Computed values

Within PET-MAD-S 1.6 (machine-learned potential), AlB2-type B2Ta [P6/mmm] is found to have a cell volume V (Z = 1) of 27.36 Å³ and a volume per atom of 9.121 Å³.
GaInO3 [C2/m] was studied in MACE-MPA-0 (machine-learned potential), where its volume of the unit cell equals 239.8 Å³ and its number of formula units Z equals 4.
Within r2SCAN, Au4BaIn3 [P4/mmm] is found to have a volume of the conventional unit cell (Z = 1) of 202.8 Å³ and a volume per atom of 25.35 Å³.
AlGa3SSe3 [P3m1] was studied in rev-vdW-DF2, where its volume of the conventional unit cell equals 386.3 Å³ and its number of formula units Z equals 2.